Calculations on K3PtHS2O6Cl2 (space group Cmc21) with r2SCAN (remark: has imaginary modes; without LO-TO splitting) yield a top zone-centre optical mode of 1572 cm^-1.
Calculations on Y3MnInS7 (space group P63) with r2SCAN yield a mass-specific isochoric heat capacity at 298 K of 0.417 J g⁻¹ K⁻¹.
With r2SCAN, we obtain for triclinic SrAgP3O9 (space group P-1) a formation energy per atom of -2.38 eV/atom.
Calculations on SrScPt2 (space group P4/mmm) with r2SCAN yield a N(EF) with SOC of 0.51 per eV per atom.